First-principles data

Within r2SCAN meta-GGA, RuAg₃F₇ [Cm] is found to have a volume of the conventional unit cell (22 atoms) of 302.9 Å³ and a volume per atom of 13.77 Å³.

Within PET-OMat-S (machine-learned potential), SnZr₃ [P6₃/mmc] is found to have a volume of the conventional unit cell (Z = 2) of 178.7 Å³ and a volume per atom of 22.34 Å³.

MnFePtNi5 [P4/mmm] was studied in MACE-MPA-0 (machine-learned potential), where its volume of the conventional unit cell equals 95.91 Å³ and its number of atoms in the cell equals 8.

Y₂₄La₇CaO₄₈ [R3̄] was studied in HSE06 hybrid DFT, where its volume of the conventional unit cell (hexagonal axes) equals 3739 Å³, its number of atoms in the cell equals 240 and its volume per atom equals 15.58 Å³.

BaCaCu2AsP [C2/m] was studied in r2SCAN meta-GGA, where its volume of the conventional unit cell equals 515.7 Å³, its number of formula units Z equals 4 and its volume per atom equals 21.49 Å³.

Within r2SCAN meta-GGA, Ru4Be3Si [P4/mmm] is found to have a volume of the conventional unit cell of 88.80 Å³, a number of formula units Z of 1 and a volume per atom of 11.10 Å³.

AlReTi₂ [Cmcm] was studied in r2SCAN meta-GGA, where its volume of the conventional unit cell equals 246.2 Å³, its number of atoms in the cell equals 16 and its volume per atom equals 15.39 Å³.

Within r2SCAN meta-GGA, NaNO3 [Pmmn] is found to have a volume of the conventional unit cell (Z = 2) of 115.1 Å³ and a volume per atom of 11.51 Å³.

Within PET-OMAD-S (machine-learned potential), GaInSe₂ [P4/mmm] is found to have a volume of the conventional unit cell of 89.88 Å³ and a number of formula units Z of 1.

Within MACE-MPA-0 (machine-learned potential), SnAuSb [F4̄3m] is found to have a volume of the conventional unit cell of 323.5 Å³, a number of atoms in the cell of 12 and a volume per atom of 26.96 Å³.

Within r2SCAN+rVV10, CsLi3I4 [Pm] is found to have a volume of the conventional unit cell of 573.9 Å³, a number of formula units Z of 2 and a volume per atom of 35.87 Å³.

Within SevenNet-l3i5 (machine-learned potential), Bi₂CN₂O₂ [P3̄m1] is found to have a volume of the conventional unit cell (7 atoms) of 110.9 Å³.

Na₂Cs₂OAt₂ [I4/mmm] was studied in DFT-LDA, where its volume of the conventional unit cell equals 475.9 Å³ and its number of formula units Z equals 2.

Zn₄MgSeTe₄ [R3m] was studied in r2SCANh, where its volume of the conventional unit cell (hexagonal axes) equals 848.3 Å³ and its number of formula units Z equals 3.

Within r2SCAN meta-GGA, Fe4ZnB4 [Pmmn] is found to have a volume of the conventional unit cell (18 atoms) of 156.6 Å³ and a volume per atom of 8.700 Å³.

Within r2SCAN meta-GGA, MgHf2O5 [Cmcm] is found to have a volume of the conventional unit cell (Z = 4) of 423.7 Å³ and a volume per atom of 13.24 Å³.

Within HSE06 hybrid DFT, aluminium nitride is found to have a volume of the conventional unit cell of 41.48 Å³, a number of formula units Z of 2 and a volume per atom of 10.37 Å³.

yttrium metaborate [P1̄] was studied in r2SCAN+rVV10, where its volume of the conventional unit cell (20 atoms) equals 200.2 Å³ and its volume per atom equals 10.01 Å³.

Within r2SCAN meta-GGA, Zr10Ga3Sb3 [P-62m] is found to have a volume of the conventional unit cell of 342.2 Å³ and a number of atoms in the cell of 16.

Ga₃YN₄ [R3̄m] was studied in MACE-MPA-0 (machine-learned potential), where its volume of the conventional unit cell (hexagonal axes) equals 524.5 Å³ and its number of atoms in the cell equals 48.

Within r2SCAN meta-GGA, VRu6Ga5 [Immm] is found to have a volume of the conventional unit cell of 322.1 Å³, a number of formula units Z of 2 and a volume per atom of 13.42 Å³.

Ga₂CuIr₂CrMn₂ [P4̄m2] was studied in MACE-MPA-0 (machine-learned potential), where its volume of the conventional unit cell (8 atoms) equals 110.4 Å³.

Ac₂ZnK₂S₅ [P3m1] was studied in r2SCAN+rVV10, where its volume of the conventional unit cell equals 285.3 Å³ and its number of atoms in the cell equals 10.

Zr₄C₂O [C2/m] was studied in r2SCAN meta-GGA, where its volume of the conventional unit cell (Z = 2) equals 203.6 Å³.

Within r2SCAN meta-GGA, AgO₂ [Immm] is found to have a volume of the conventional unit cell of 154.6 Å³ and a number of atoms in the cell of 12.

Within DFT (PBE), VTaB₂ [Amm2] is found to have a volume of the conventional unit cell (8 atoms) of 82.32 Å³.

Within r2SCAN meta-GGA, WRbO₂F₃ [Imma] is found to have a volume of the conventional unit cell (Z = 4) of 478.2 Å³.

Hf5ScRu4Ni2 [I4/mmm] was studied in r2SCAN meta-GGA, where its volume of the conventional unit cell equals 394.7 Å³ and its number of formula units Z equals 2.

MoWVSi₆ [Fmm2] was studied in PET-MAD-S 1.6 (machine-learned potential), where its volume of the conventional unit cell equals 468.1 Å³, its number of atoms in the cell equals 36 and its volume per atom equals 13.00 Å³.

Within SevenNet-l3i5 (machine-learned potential), HgZn3OTe3 [R3m] is found to have a volume of the conventional unit cell (hexagonal axes) of 640.1 Å³ and a number of atoms in the cell of 24.

Zn3O4 [Fd-3m] was studied in PET-OMat-S (machine-learned potential), where its volume of the conventional unit cell (Z = 8) equals 623.3 Å³.

Mn6Pd7Al5 [P-62m] was studied in r2SCAN meta-GGA, where its volume of the conventional unit cell equals 267.7 Å³ and its number of formula units Z equals 1.